Calculated properties

r²SCAN gives Cu<sub>8</sub>GaGe<sub>2</sub> in No. 71 a resistivity times mean free path along worst axis of 14.0 ×10⁻¹⁶ Ω m².
r²SCAN+U predicts that C<sub>4</sub>Fe<sub>3</sub>NaO<sub>12</sub> in No. 155 has a resistivity times mean free path along worst axis of 315 ×10⁻¹⁶ Ω m².
r²SCAN gives Ca<sub>4</sub>RuSn in No. 15 a resistivity times mean free path along worst axis of 62.5 ×10⁻¹⁶ Ω m² and a spin polarisation of current of 24 %.
r²SCAN gives DyRh3B2 in P6/mmm, No. 191 a resistivity times mean free path along worst axis of 28.3 ×10⁻¹⁶ Ω m².
r²SCAN gives Ca<sub>2</sub>GaIr<sub>4</sub>Si<sub>3</sub> in No. 115 a resistivity times mean free path along worst axis of 30.7 ×10⁻¹⁶ Ω m².
r²SCAN gives Al<sub>4</sub>CuPd<sub>3</sub> in No. 123 a resistivity times mean free path along worst axis of 11.8 ×10⁻¹⁶ Ω m².
r²SCAN predicts that Ge<sub>2</sub>Pt<sub>2</sub>Sr in No. 139 has a resistivity times mean free path along worst axis of 38.5 ×10⁻¹⁶ Ω m².
r²SCAN gives GaMg<sub>4</sub>Sn<sub>2</sub> in No. 139 a resistivity times mean free path along worst axis of 34.6 ×10⁻¹⁶ Ω m².
r²SCAN+rVV10 predicts that Ta<sub>3</sub>Te<sub>2</sub> in No. 139 has a resistivity times mean free path along worst axis of 74.2 ×10⁻¹⁶ Ω m².
r²SCAN predicts that Pd<sub>8</sub>ScTe<sub>2</sub> in No. 71 has a resistivity times mean free path along worst axis of 24.0 ×10⁻¹⁶ Ω m².
r²SCAN+rVV10 gives Bi<sub>5</sub>Ca<sub>2</sub>La in No. 139 a resistivity times mean free path along worst axis of 23.0 ×10⁻¹⁶ Ω m².
r²SCAN gives Zr5Co2Rh in I4/mcm a resistivity times mean free path along worst axis of 19.7 ×10⁻¹⁶ Ω m².